{"compound": "Cu₃GeS₄", "space_group": "I-42m, No. 121", "method": "r2SCAN+rVV10", "energy of formation [eV/atom]": -0.43}
{"compound": "WMoS₃Se", "system": "vanadium on the W site in a sheet, 1 in every 6 substituted", "method": "DFT (r2SCAN)", "theoretical widest gap near the Fermi level [eV]": 1.538, "theoretical gap between filled and empty levels [eV]": 0.000}
{"compound": "Hf4GaGeB2", "space_group": "P-6m2", "method": "hybrid DFT (HSE06)", "energy of formation [eV/atom]": -0.58}
{"compound": "Cs₃Cd₂MnF₉", "space_group": "P-3m1, No. 164", "method": "r2SCAN+U shifted to the HSE06 gap", "refractive index at long wavelengths": 1.58, "electronic permittivity": 2.50, "refractive index at 589 nm": 1.59, "birefringence at long wavelengths": 0.000, "birefringence at 589 nm": 0.000, "Abbe number": 63}
{"compound": "Zr₄MnRh₃", "space_group": "P4/mmm, No. 123", "method": "DFT (r2SCAN)", "volume [Å³/atom]": 17.9}
{"compound": "Y₂O₂(CN₂)", "space_group": "P6₃/mmc, No. 194", "method": "DFT (r2SCAN)", "electron Frohlich coupling": 2.27, "electron polaron binding [meV]": 156, "electron polaron mass [m_e]": 1.3, "mean longitudinal polar phonon [meV]": 66}
{"compound": "Ga₇P₂As₃Sb₂", "space_group": "R3m, No. 160", "method": "DFT (r2SCAN)", "volume [Å³/atom]": 23.7}
{"compound": "La3Ni2Al2", "space_group": "Pbcm", "method": "DFT (r2SCAN)", "electrons per atom (filled shells, La 5d)": 2.3, "band centre from the Fermi level (filled shells, La 5d) [eV]": -1.89, "electrons per atom (filled shells, La 4f)": 0.2, "band centre from the Fermi level (filled shells, La 4f) [eV]": -1.33, "electrons per atom (filled shells, Ni 3d)": 8.9, "band centre from the Fermi level (filled shells, Ni 3d) [eV]": -1.92}
{"compound": "Zn₃Mo₂O₉(10-2) [P2₁/m] with a BaTe(100) [Fm-3m] overlayer", "method": "r2SCAN+rVV10 with HSE06 band edges", "valence offset (film less substrate) [eV]": 2.42, "conduction offset (film less substrate) [eV]": 0.06}
{"compound": "Cs₃K₃GeI₈", "space_group": "R-3m, No. 166", "method": "r2SCAN+rVV10", "mean Bader charge (Cs) [e]": 0.81, "mean Bader charge (K) [e]": 0.83, "mean Bader charge (Ge) [e]": 0.81, "mean Bader charge (I) [e]": -0.72}
{"compound": "RbNaMgO2", "space_group": "C2/c", "system": "+3% biaxial strain in the (001) plane", "method": "DFT (r2SCAN)", "lattice constant a [Å]": 6.942, "lattice constant b [Å]": 10.39, "lattice constant c [Å]": 5.499, "density [g/cm³]": 3.325, "mean distance to the nearest neighbour [Å]": 2.264, "shortest distance from Rb to its first shell of neighbours [Å]": 2.935}
{"compound": "ErZrSb", "space_group": "I4/mmm", "system": "(110) surface, ending in half a plane of Zr over ErSb", "method": "DFT (r2SCAN)", "surface energy [J/m2]": 1.24}
{"compound": "CsSrUBr₆", "space_group": "P-31c, No. 163", "method": "r2SCAN+U", "field gradient Vzz (Cs) [×10²¹ V/m²]": -0.64, "field gradient's asymmetry (Cs)": 0.00, "quadrupole coupling size (Cs) [MHz]": 0.053, "highest NQR line (Cs) [MHz]": 0.011, "field gradient Vzz (Sr) [×10²¹ V/m²]": 0.71, "field gradient's asymmetry (Sr)": 0.00}
{"compound": "I4/mmm Rb2HgO2(001) on F-43m InP(100)", "method": "r2SCAN+rVV10 with HSE06 band edges", "valence offset (film less substrate) [eV]": -1.92, "conduction offset (film less substrate) [eV]": 0.0927}
{"compound": "Co₂PdSe₆", "space_group": "C2/m, No. 12", "method": "r2SCAN+rVV10", "interband ε2 (0.5 eV)": 19, "interband ε2 (0.75 eV)": 16, "interband ε2 (1 eV)": 19, "interband ε2 (1.25 eV)": 26, "interband ε2 (1.5 eV)": 23, "interband ε2 (2 eV)": 18}
{"compound": "PrNiC₂", "space_group": "Amm2, No. 38", "method": "DFT (r2SCAN)", "remark": "metallic, and in good metals electrons carry most of the heat", "bulk over shear modulus": 1.64, "longitudinal sound speed [km/s]": 6.29, "transverse sound speed [km/s]": 3.65, "mean sound speed [km/s]": 4.05, "Debye temperature [K]": 506, "minimum lattice thermal conductivity [W/(m K)]": 1.3}